Simulation summary

With r²SCAN, we obtain for Ba2Sr2Co2Fe2O9 (space group P4/mmm) a cell volume (Z = 1) of 230.7 Å³.
With rSCAN, we obtain for AuCu3-type Sn3La a cell volume V (4 atoms) of 110.6 Å³.
Calculations on α-MoSi2 (space group I4/mmm) with TPSS yield a unit-cell volume of 80.09 Å³, a number of formula units Z of 2 and a volume per atom of 13.35 Å³.
Calculations on rhombohedral Mg4PoSe3 (space group R-3m) with r²SCAN yield a conventional cell volume (hexagonal axes) of 539.3 Å³ and a number of atoms in the cell of 24.
Calculations on tetragonal AlOs3Si2 (space group P4/mmm) with r²SCAN yield a unit cell volume (Z = 1) of 77.28 Å³.
Calculations on monoclinic Bi2Pd3Ba (space group C2/m) with r²SCAN yield a unit cell volume (36 atoms) of 872.3 Å³ and a volume per atom of 24.23 Å³.
Calculations on tetragonal Cu2AgAsSe4 (space group I-42m) with GGA-PBEsol yield a unit cell volume of 355.4 Å³, a number of atoms in the cell of 16 and a volume per atom of 22.21 Å³.
With GGA-PBEsol, we obtain for tetragonal Pt6MnSi (space group P4/mmm) (remark: not the ground state) a unit cell volume of 115.7 Å³ and a number of formula units Z of 1.
With HSE, we obtain for In4N3Sb (space group Pmm2) a volume of the conventional unit cell (8 atoms) of 151.7 Å³.
Calculations on tetragonal Zn3AuPd2 (space group P4/mmm) with r²SCAN yield a unit cell volume (Z = 1) of 87.06 Å³.
With r²SCAN, we obtain for tetragonal V2Cr2N5 (space group I4/mmm) a unit-cell volume (18 atoms) of 167.4 Å³.
With MACE-MPA-0 (machine-learned potential), we obtain for Pt5AgP (space group P4/mmm) a cell volume of 110.2 Å³ and a number of atoms in the cell of 7.
With r²SCAN, we obtain for orthorhombic BeCo3Si2 (space group P2_12_12_1) a unit-cell volume (Z = 4) of 243.4 Å³ and a volume per atom of 10.14 Å³.
Calculations on orthorhombic ZnTi2N (space group Cmcm) with r²SCAN yield a volume of the unit cell (16 atoms) of 201.4 Å³ and a volume per atom of 12.59 Å³.
With PET-OMat-S (machine-learned potential), we obtain for rhombohedral MgRh3Ca2 (space group R-3m) a unit-cell volume (hexagonal axes, 18 atoms) of 342.1 Å³.
With r²SCAN, we obtain for tetragonal ThSrNa2F8 (space group I-4m2) a cell volume of 354.7 Å³, a number of atoms in the cell of 24 and a volume per atom of 14.78 Å³.
Calculations on orthorhombic Y2Ge (space group Pnma) with r2SCAN+rVV10 yield a cell volume V (Z = 4) of 308.9 Å³.
With rigid-ion Morse (force field), we obtain for anatase-type ZrO2 (space group I4_1/amd) a volume of the unit cell of 171.0 Å³ and a number of formula units Z of 4.
With HSE, we obtain for hexagonal NaRb2P (space group P6_3/mmc) a unit cell volume (8 atoms) of 273.6 Å³.
With r²SCAN, we obtain for NaLiAl2Se4 (space group I-4) a cell volume (16 atoms) of 399.3 Å³.
Calculations on trigonal Sn2AgAuNi (space group P3m1) with HSE yield a unit cell volume of 96.80 Å³ and a number of atoms in the cell of 5.
Calculations on tetragonal ZnCd3Te4 (space group P-4m2) with r²SCAN yield a volume of the unit cell of 268.0 Å³ and a number of formula units Z of 1.
With PET-OMAD-S (machine-learned potential), we obtain for zircon-type LuVO4 (space group I41/amd) a conventional cell volume (Z = 4) of 309.2 Å³.
With r2SCAN+rVV10, we obtain for antifluorite Rb2Se a cell volume V (12 atoms) of 508.1 Å³.